DFT results

Cs2AgBiI4Br2 (I4/mmm, No. 139) was studied in DFT-PBEsol, where its volume of the conventional unit cell (20 atoms) equals 799.4 Å³.